EuCdP2O7 [P-1] by r²SCAN → Vzz(Eu) -9.30 ×10²¹ V/m², europium electric field gradient (EFG) asymmetry parameter 0.80, abs(CQ) for Eu 203 MHz, position of the highest-frequency peak in the europium NQR spectrum 55.5 MHz, Vzz(Cd) 5.60 ×10²¹ V/m², cadmium electric field gradient (EFG) asymmetry parameter 0.67
BaSrMgAsP [Cmc21], p-type transport by r2SCAN+SOC → Seebeck coefficient S at T = 300 K and doping concentration 1e+18 cm⁻³ 476 μV K⁻¹, Seebeck coefficient S at T = 300 K and doping concentration 1e+19 cm⁻³ 285 μV K⁻¹, Seebeck coefficient S at T = 300 K and doping concentration 1e+20 cm⁻³ 136 μV K⁻¹, Seebeck coefficient S at T = 300 K and doping concentration 1e+21 cm⁻³ 42 μV K⁻¹
zinc-blende beryllium telluride, Sb-for-Te substitution (SbTe), at the allowed chemical potentials that minimize its formation energy by r2SCAN with HSE06 band edges (remark: further charges may be stable) → E_form at the VBM (q = +1) 1.41 eV, E_form at the VBM (q = 0) 0.98 eV, E_form at the VBM (q = -1) 1.78 eV
Mg5ZnO6 [P4/mmm], at p = 4.5 GPa by GGA-PBEsol (remark: without LO-TO splitting) → top zone-centre optical mode 666 cm-1
C10H8BrN3O2 [P-1] by r2SCAN+rVV10 shifted to the HSE06 gap → E_onset (direct absorption, α = 1/μm) 3.40 eV, calculated onset–gap separation (E_onset − E_gap) 0.04 eV, E_onset (direct absorption, α = 10/μm) 3.40 eV, 589 nm absorption coefficient due to k-conserving transitions 0.00 per μm, η_max of an ideal 0.5 μm thick solar cell (direct transitions only) 1.7 %
Al(111) on top of BaGeF6(11-20) by r2SCAN+rVV10 (remark: this method failed a lab check: work of separation) → ideal work of separation (W_sep) 0.28 J/m²
Pd6CuSn [P4/mmm] by r²SCAN → Fermi-level DOS including spin-orbit effects 0.78 per eV per atom
LaSi2P6 [Cmc21], P monovacancy (VP), site 4a: 0 0.08 0.72 by DD-RSH-CAM → transition level (-/+) above Ev 0.73 eV, transition level (-/+) below Ec 0.70 eV, double acceptor level (2-/-) above Ev 0.80 eV, double acceptor level (2-/-) below Ec 0.63 eV, triple acceptor level (3-/2-) above Ev 1.12 eV, triple acceptor level (3-/2-) below Ec 0.31 eV
NaBaAs [P-62m] by r²SCAN → volume 30.3 A^3/atom
Ge2BiIn3Te8 [Pm] by r2SCAN+rVV10 → density 6.649 g/cc, average distance from each atom to its closest neighbor 2.912 angstrom, unit-cell parameter a 7.349 angstrom, b lattice parameter 4.234 angstrom, length of lattice vector c 14.02 angstrom, angle between the a and c axes of the conventional cell 100.1 deg
HfCo4In [F-43m] by r²SCAN → absolute local spin moment on Hf including SOC 0.32 μB, absolute local spin moment on Co including SOC 1.82 μB, total spin magnetic moment with spin-orbit coupling 6.38 μB per formula unit
monticellite (CaMgSiO4) [Pnma] by GGA-PBE → formation energy per atom -2.95 eV atom⁻¹ [observed: formation enthalpy = -2261.9 kJ/mol (298 K)]
In2UCl4F2 [C2/m] by r2SCAN+rVV10 → U 5f electron count per atom (filled states) 2.8, DOS-weighted average of E − E_VBM over occupied U 5f states -1.14 eV, Cl 3p electron count per atom (filled states) 5.3, DOS-weighted average of E − E_VBM over occupied Cl 3p states -3.47 eV, F 2p electron count per atom (filled states) 5.4, DOS-weighted average of E − E_VBM over occupied F 2p states -5.75 eV
L21 Fe2MnSi by LAK → formation energy per atom -0.03 eV atom⁻¹
LaMgZnGe2 [I-4m2] by r²SCAN → Vzz(La) 6.39 ×10²¹ V/m², lanthanum electric field gradient (EFG) asymmetry parameter 0.00, abs(CQ) for La 31.8 MHz, position of the highest-frequency peak in the lanthanum NQR spectrum 6.82 MHz, Vzz(Mg) -0.51 ×10²¹ V/m², magnesium electric field gradient (EFG) asymmetry parameter 0.00
Rh2Ni4AlGe5 [I4/mmm] by r²SCAN → lowest zone-center optical phonon frequency (negative if imaginary) -48.45 cm-1